| compound | space group | system | functional | remark | result |
|---|---|---|---|---|---|
| Ba<sub>3</sub>As<sub>14</sub> | P2<sub>1</sub>/c | point defect C<sub>As</sub>, 4e position (0.29, 0.5, 0.19), grown under conditions most conducive to this defect | r²SCAN+rVV10 with HSE06 band edges | further charges may be stable | formation energy with Fermi level at valence band top (charge +3) 2.19 eV; formation energy with Fermi level at valence band top (charge +2) 2.50 eV; formation energy with Fermi level at valence band top (charge +1) 2.39 eV; formation energy with Fermi level at valence band top (charge -1) 3.58 eV |
| CdZn<sub>3</sub>Se<sub>4</sub> | Amm2 | point defect Se<sub>Zn</sub>, 4e position (0.5, 0.25, 0.25), grown under conditions most conducive to this defect | r²SCAN+rVV10 with HSE06 band edges | further charges may be stable | formation energy with Fermi level at valence band top (charge +2) 0.98 eV; formation energy with Fermi level at valence band top (charge +1) 1.08 eV; formation energy with Fermi level at valence band top (charge 0) 1.49 eV; formation energy with Fermi level at valence band top (charge -1) 3.11 eV; formation energy with Fermi level at valence band top (charge -2) 4.63 eV |
| Ga<sub>2</sub>GeTe | I-42d | point defect N<sub>Ge</sub>, optimal growth conditions for forming the defect | r²SCAN+rVV10 with HSE06 band edges | - | formation energy with Fermi level at valence band top (charge +1) 1.76 eV; formation energy with Fermi level at valence band top (charge -1) 3.24 eV |
| Hf<sub>2</sub>N<sub>2</sub>S | P-3m1 | point defect H<sub>i</sub>, optimal growth conditions for forming the defect | r²SCAN with HSE06 band edges | - | formation energy with Fermi level at valence band top (charge +1) 0.54 eV; formation energy with Fermi level at valence band top (charge -1) 2.93 eV |
| ZnIn<sub>2</sub>Se<sub>2</sub>S<sub>2</sub> | P1 | point defect Li<sub>Zn</sub>, optimal growth conditions for forming the defect | r²SCAN+rVV10 with HSE06 band edges | further charges may be stable | formation energy with Fermi level at valence band top (charge +1) 1.88 eV; formation energy with Fermi level at valence band top (charge 0) 1.28 eV; formation energy with Fermi level at valence band top (charge -1) 1.70 eV |
| chalcopyrite CdSnAs<sub>2</sub> | - | point defect O<sub>As</sub>, optimal growth conditions for forming the defect | r²SCAN+rVV10 with HSE06 band edges | - | formation energy with Fermi level at valence band top (charge +1) 1.24 eV; formation energy with Fermi level at valence band top (charge 0) 1.51 eV; formation energy with Fermi level at valence band top (charge -1) 2.12 eV |
| Sr<sub>6</sub>SeS<sub>5</sub> | C2/m | point defect V<sub>Se</sub>, optimal growth conditions for forming the defect | r²SCAN+rVV10 with HSE06 band edges | further charges may be stable | formation energy with Fermi level at valence band top (charge +2) -3.91 eV; formation energy with Fermi level at valence band top (charge +1) -2.39 eV; formation energy with Fermi level at valence band top (charge 0) 0.44 eV |
| rutile SnO<sub>2</sub> | - | point defect B<sub>Sn</sub>, optimal growth conditions for forming the defect | r²SCAN with HSE06 band edges | - | formation energy with Fermi level at valence band top (charge +3) 1.87 eV; formation energy with Fermi level at valence band top (charge +2) 2.28 eV; formation energy with Fermi level at valence band top (charge +1) 3.95 eV; formation energy with Fermi level at valence band top (charge 0) 4.40 eV; formation energy with Fermi level at valence band top (charge -1) 5.98 eV |